Calculated properties

Compound, Space group, Theory, Cell volume V [Å³], Number of atoms in the cell
CaPtGeSi2, I4mm, vdW-DF3-opt2, 184.4, 10